Calculated properties

Compound, Symmetry, Theory, Absorption cross section per unit volume of a small sphere in water from 400 to 700 nm [μm²/μm³], Absorption cross section per unit volume of a small sphere in water from 700 to 1350 nm [μm²/μm³]
BaCuZnP2, C2/m, r2SCAN, 9.5, 8.1
Mg8Zn3Ga2, Cmmm, r2SCAN, 11, 4.8
Pd2TaAl, P4/mmm, r2SCAN, 23, 5.5
TiTaGaN, P-6m2, r2SCAN, 12, 5.4